DFT results

formula & space group & theory & optimised power factor S²σ for hole doping (directional mean, model calibrated on full matrix elements) [μW/(cm K²)] \\
\hline
Cd2SiS4 & I-42m & a model fitted to full electron-phonon transport (PBEsol, on bands fitted to HSE06's, with spin-orbit coupling) & 5.4 \\